Calculated properties

Within r²SCAN, Ce2Ir3Si5 (Ibam) is found to have a volume of the unit cell of 680.8 Å³ and a number of formula units Z of 4.
Within r²SCAN+D4, ThTe2 (thorium ditelluride) (P-62m) is found to have a unit cell volume of 282.5 Å³ and a number of atoms in the cell of 9.
Within PET-OMat-S (machine-learned potential), Ni2Si (dinickel silicide) (P-62m) is found to have a volume of the unit cell (Z = 3) of 99.00 Å³ and a volume per atom of 11.00 Å³.
Within PBE+D3(BJ), CdI2-type platinum(IV) selenide is found to have a unit cell volume of 59.38 Å³ and a number of atoms in the cell of 3.
LaPdMnGe2 (I-4m2) was studied in GGA-PBEsol, where its unit cell volume equals 186.9 Å³, its number of atoms in the cell equals 10 and its volume per atom equals 18.69 Å³.
Within r²SCAN+rVV10, Li2SbVO6 (R-3) is found to have a unit-cell volume (hexagonal axes, Z = 3) of 289.7 Å³.
Y24Al7IrO48 (P1) was studied in r²SCAN, where its volume of the unit cell (80 atoms) equals 1050 Å³ and its volume per atom equals 13.13 Å³.
Within r²SCAN, LuTi3C3 (Cc) is found to have a unit cell volume of 355.9 Å³ and a number of atoms in the cell of 28.
trigonal GST147 was studied in r²SCAN+rVV10, where its unit cell volume equals 380.7 Å³ and its number of formula units Z equals 1.
CeCu3Ru4O12 (Im-3) was studied in r²SCAN+U, where its volume of the unit cell equals 414.8 Å³, its number of atoms in the cell equals 40 and its volume per atom equals 10.37 Å³.
Pt3AgCu4 (Pmm2) was studied in SevenNet-l3i5 (machine-learned potential), where its unit cell volume equals 112.7 Å³ and its number of formula units Z equals 1.
Within r²SCAN, La2Pt4GeSi3 (P-4m2) is found to have a cell volume of 185.7 Å³ and a number of formula units Z of 1.
Hf3Ge2SiTe3 (Pmmn) was studied in r²SCAN+rVV10, where its unit cell volume equals 404.8 Å³ and its number of formula units Z equals 2.
LaAgPoS (R-3m) was studied in r²SCAN+rVV10, where its unit cell volume (hexagonal axes, Z = 6) equals 695.3 Å³.
RbScGeBr3Cl3 (P1) was studied in PET-OMat-S (machine-learned potential), where its volume of the unit cell (9 atoms) equals 315.8 Å³ and its volume per atom equals 35.08 Å³.
RbCdBr3 (rubidium cadmium tribromide) (P6_3mc) was studied in GGA-PBEsol, where its volume of the conventional unit cell equals 326.9 Å³, its number of formula units Z equals 2 and its volume per atom equals 32.69 Å³.